First-principles data

Calculations on monoclinic SrSnS2 (Cm, No. 8) with r2SCAN+rVV10 yield a volume of the unit cell of 209.2 Å³ and a number of atoms in the cell of 8.
With DFT (PBEsol), we obtain for trigonal BaInSnH (P3m1, No. 156) a volume of the conventional unit cell of 101.8 Å³ and a number of atoms in the cell of 4.
Calculations on orthorhombic TiTaO4 (Cmmm, No. 65) with DFT (PBEsol) yield a unit cell volume of 133.3 Å³ and a number of formula units Z of 2.
With HSE06 hybrid DFT, we obtain for monoclinic CdGaPS (Cc, No. 9) a cell volume (16 atoms) of 365.1 Å³.
With DFT (PBEsol), we obtain for HfSnO4 (Pnc2) a volume of the conventional unit cell of 144.0 Å³ and a number of atoms in the cell of 12.
With HSE06 hybrid DFT, we obtain for monoclinic AuAg2Sb4 (C2/m, No. 12) a cell volume V of 348.3 Å³, a number of atoms in the cell of 14 and a volume per atom of 24.88 Å³.
Calculations on tetragonal HfB4 (P4/mbm, No. 127) with DFT (PBE) yield a cell volume V of 185.6 Å³ and a number of atoms in the cell of 20.
With DFT-LDA, we obtain for trigonal VWS2Se2 (P-3m1, No. 164) (remark: doubtful) a conventional cell volume (12 atoms) of 213.8 Å³.
Calculations on Li2Au2SnPbO4 (C2) with r2SCAN meta-GGA yield a unit-cell volume (20 atoms) of 317.0 Å³ and a volume per atom of 15.85 Å³.
Calculations on tetragonal Sn2Si3Ge5 (I-4m2, No. 119) with rSCAN yield a volume of the conventional unit cell of 483.0 Å³ and a number of atoms in the cell of 20.
Calculations on NiCo2Ga3 (P4/mmm) with r2SCAN meta-GGA yield a conventional cell volume of 69.98 Å³ and a number of formula units Z of 1.
With PBE+D3, we obtain for trigonal InGa2P3 (P3m1, No. 156) a cell volume V (6 atoms) of 134.3 Å³ and a volume per atom of 22.38 Å³.
With SevenNet-0 (machine-learned potential), we obtain for trigonal Li2SrMgP2O8 (P-3, No. 147) a unit-cell volume (14 atoms) of 155.0 Å³.
Calculations on monoclinic SbAsSe4 (Cm, No. 8) with r2SCAN+D3(BJ) yield a cell volume V of 629.8 Å³ and a number of formula units Z of 4.
With r2SCAN meta-GGA, we obtain for hexagonal MgPd3Au3 (P6_3/m, No. 176) a unit cell volume (14 atoms) of 227.8 Å³.
Calculations on tetragonal LiH2N (I-4, No. 82) with MACE-MPA-0+D3(BJ) (machine-learned potential) yield a volume of the unit cell (32 atoms) of 250.5 Å³.
Calculations on tetragonal Tl2SCl4Br2 (I4/mmm, No. 139) with DFT (PBEsol) yield a cell volume V (18 atoms) of 467.8 Å³.
Calculations on cubic AlN (F-43m, No. 216) with PET-MAD-S 1.6 (machine-learned potential) yield a volume of the unit cell of 83.47 Å³, a number of atoms in the cell of 8 and a volume per atom of 10.43 Å³.
Calculations on cubic IrSn2 (Fm-3m, No. 225) with optB86b-vdW yield a unit cell volume of 260.6 Å³ and a number of formula units Z of 4.
With DFT (PBEsol), we obtain for trigonal Au2PdIn (P3m1, No. 156) a unit cell volume (4 atoms) of 69.96 Å³.
With r2SCAN meta-GGA, we obtain for Ag2ZnPbTe4 (I-42m) a volume of the conventional unit cell of 528.4 Å³ and a number of formula units Z of 2.
With DFT (PBEsol), we obtain for tetragonal Zr2Ir (I4/mcm, No. 140) a cell volume V of 236.0 Å³ and a number of atoms in the cell of 12.
With DFT (PBEsol), we obtain for monoclinic Sn2GeTeSe3 (Cm, No. 8) a cell volume V (Z = 2) of 367.0 Å³.
Calculations on AlB3N4 (Pmm2) with PBE+D3(BJ) yield a conventional cell volume (Z = 1) of 82.47 Å³.